Computed values

## SnNa2K3P3 in No. 64, K vacancy defect, site 16g at 0.17 0.23 0.82
r2SCAN+rVV10 with HSE06 band edges results
remark: further charges may be stable
zero phonon line (electron capture at charge 0): 1.33 eV
relaxation energy (electron capture at charge 0): 0.33 eV
mean phonon energy (electron capture at charge 0): 23 meV
lower bound on the Huang Rhys factor (electron capture at charge 0): 13.9
classical barrier to nonradiative capture (electron capture at charge 0): 0.78 eV
emission peak if radiative (electron capture at charge 0): 1.00 eV

## 2H-WSe2 in P63/mmc, Se vacancy
r2SCAN+rVV10 with HSE06 band edges results
zero phonon line (hole capture at charge -1): 1.16 eV
relaxation energy (hole capture at charge -1): 0.12 eV
mean phonon energy (hole capture at charge -1): 17 meV
lower bound on the Huang Rhys factor (hole capture at charge -1): 6.7
classical barrier to nonradiative capture (hole capture at charge -1): 2.36 eV
emission peak if radiative (hole capture at charge -1): 1.05 eV

## C4H2Cl2N4O2 in No. 15, C vacancy defect, site 8f at 0.11 0.43 0.12
r2SCAN+rVV10 with HSE06 band edges results
zero phonon line (electron capture at charge +1): 2.74 eV
relaxation energy (electron capture at charge +1): 0.54 eV
mean phonon energy (electron capture at charge +1): 148 meV
classical barrier to nonradiative capture (electron capture at charge +1): 2.25 eV
emission peak if radiative (electron capture at charge +1): 2.20 eV
emission width at 300 K (electron capture at charge +1): 0.67 eV

## In6TeO12 in No. 148, In vacancy defect
r2SCAN with HSE06 band edges results
remark: further charges may be stable
zero phonon line (hole capture at charge 0): 1.76 eV
relaxation energy (hole capture at charge 0): 1.44 eV